compound; symmetry; case; functional; remark; total magnetic moment per atom [Bohr magnetons per atom]
La2CoRu; Amm2; -; r2SCAN; -; 0.00
C10H40Mn2N10S6Sn2; P-1, no. 2; -; r2SCAN+rVV10; -; 0.00
ScAlSiO5; P-1, no. 2; -; r2SCAN; -; 0.00
TaVO4; P-42_1m, no. 113; -; r2SCAN+U; -; 0.00
gadolinium aluminate perovskite; Pnma, no. 62; -; optB86b-vdW; in its own antiferromagnetic order; 0.00
TiAlO3; R3m, no. 160; -; rSCAN; -; 0.20
In4Sb2Se9; P-3c1, no. 165; -; HSE06; -; 0.00
FePdNi2; P4/mmm, no. 123; -; AM05; -; 1.16
MnCoIr6; P4/mmm, no. 123; -; r2SCAN; -; 0.07
Cs2FeCuH6; P-3m1, no. 164; -; r2SCAN; -; 0.00
L12 Fe3Ga; Pm-3m; +1% uniaxial strain along [110]; OFR2; -; 1.75
Mg14VZn; P-6m2, no. 187; -; r2SCAN; -; 0.00
Cu2Mg(PO4)2; C2, no. 5; -; r2SCAN+U; -; 0.00
RbLiNpSe3; Cmcm, no. 63; -; r2SCAN+rVV10; -; 0.00
TiVCo2; P4/mmm, no. 123; -; r2SCAN; -; 0.75
Ta4Al2C5; P-3m1, no. 164; -; PBEsol; -; 0.00